DFT results

Task: estimate the r2SCAN+SOC result for electrons in BaSi2O2N2 (Pbcn).
Answer: Seebeck coefficient S at T = 600 K and doping concentration 1e+18 cm⁻³ -592 μV K⁻¹, Seebeck coefficient S at T = 600 K and doping concentration 1e+19 cm⁻³ -394 μV K⁻¹, Seebeck coefficient S at T = 600 K and doping concentration 1e+20 cm⁻³ -197 μV K⁻¹ and Seebeck coefficient S at T = 600 K and doping concentration 1e+21 cm⁻³ -38 μV K⁻¹

Task: estimate the r2SCAN result for HgBeSe2 (I-42d).
Answer: formation enthalpy -0.6 eV per atom